DFT results

* Ag1 Ca1 F6 (C2/m, monoclinic): hybrid DFT (HSE06) sizes of the largest moments within atomic spheres (Ag) 0.39 μB, sizes of the largest moments within atomic spheres (F) 0.15 μB
* ordered Ba0.5Sr0.5CuSeF (P4mm, tetragonal), Se vacancy defect, Wyckoff site 1a, (x, y, z) = (0, 0, 0.5), atomic chemical potentials minimizing the defect formation energy: r2SCAN with HSE06 band edges formation energy with Fermi level at valence band top (charge +2) 1.36 eV, formation energy with Fermi level at valence band top (charge +1) 2.31 eV, formation energy with Fermi level at valence band top (charge 0) 2.35 eV, formation energy with Fermi level at valence band top (charge -1) 4.68 eV, formation energy with Fermi level at valence band top (charge -2) 7.09 eV
* Mg1 Ni4 Sc5 (P4/mmm, tetragonal): DFT (r2SCAN) elastic constant (C11) 155 GPa, elastic constant (C12) 59.7 GPa, elastic constant (C13) 62.0 GPa, elastic constant (C33) 102 GPa, elastic constant (C44) 49.4 GPa, elastic constant (C66) 37.2 GPa
* CuPd(110) on B-ended NbB2(0001) (aluminium diboride structure): r2SCAN+rVV10 work of separation 3.77 J/m², work of adhesion (at most twice the metal's surface energy) 3.77 J/m², contact angle 21 degrees, spacing 1.81 Å
* Au1 Mg3 Pd2 (P4/mmm, tetragonal): DFT (r2SCAN) (remark: metallic, and in good metals electrons carry most of the heat) bulk over shear modulus 3.65, longitudinal sound speed 4.08 km/s, transverse sound speed 1.83 km/s, mean sound speed 2.06 km/s, Debye temperature 242 K, minimum lattice thermal conductivity 0.67 W/(m K)
* orthorhombic Cu2GeSe3 (Imm2): DFT (r2SCAN) shear modulus 28.8 GPa, Young's modulus 75.6 GPa, Poisson ratio 0.31, density 5.60 g/cm³, hydrostatic bulk modulus 67.7 GPa, universal anisotropy index 0.89; vs experiment: density 5.57 g/cm³
* GaGe2As (R3m): r2SCAN+rVV10 formation energy -0.2 eV/atom
* ordered Mg0.25Hg0.5Cd0.25S (I-42m, tetragonal): r2SCAN+rVV10 mean on site force constant (Mg) 112 N/m, mean on site force constant (Hg) 71 N/m, mean on site force constant (Cd) 97 N/m, mean on site force constant (S) 123 N/m